Calculated properties

La3Mo2O10 (No. 1) by r2SCAN+U -> ∂E_g/∂p -16.0 meV/GPa, calculated band-gap deformation potential dE_g/d ln V 1.48 eV, calculated volume deformation potential of the minimum direct band gap 1.23 eV, slope of ln(magnetic moment) vs. ln(volume) 0.02, bulk modulus under hydrostatic loading 92.6 GPa
YAM (Y4Al2O9), Y(i) by r2SCAN with HSE06 band edges -> (3+/2+) charge transition level above the VBM 4.92 eV, (3+/2+) charge transition level below the CBM 1.20 eV, (2+/+) charge transition level above the VBM 5.17 eV, (2+/+) charge transition level below the CBM 0.96 eV, (+/0) charge transition level above the VBM 5.33 eV, (+/0) charge transition level below the CBM 0.79 eV
CaPd4Ga2Al (R-3m) by DFT (r2SCAN) -> intraband plasma frequency 5.97 eV, Fermi-surface rms average of v_F 7.76 ×10⁵ m/s, resistivity–mean free path product (ρλ) 11.4 ×10⁻¹⁶ Ω m², lowest plasma frequency ω_p 4.98 eV, maximum Drude plasma frequency 6.41 eV, ρλ along the most favorable axis 10.2 ×10⁻¹⁶ Ω m²
BaLaCuCoO5 (No. 99) by r2SCAN+U -> G 61.6 GPa, elastic modulus 159 GPa, Poisson ratio (ν) 0.29, ρ_calc 6.60 g/cc, bulk modulus under hydrostatic loading 123 GPa, universal elastic anisotropy (A_U) 0.71
Ti6SeO5 (No. 189), (10-10)-plane biaxial strain: -1% by GFN1-xTB (tight binding) -> lowest optical-branch frequency at the BZ center (negative for an imaginary mode) -50.63 cm-1
Tl2ZrSe3 (P21/m) by r2SCAN+rVV10 -> second-order elastic constant C46 -10.8 GPa
PtCu3 (I4/mmm), (100) surface, 7.4 Å film by r2SCAN+SOC -> density of states within about 0.2 eV of the Fermi energy 0.402 states/eV per atom
In2Ga3P4As (No. 8), under 2 GPa pressure by DFT-PBEsol -> hole conductivity effective mass (directional harmonic mean) 0.169 m0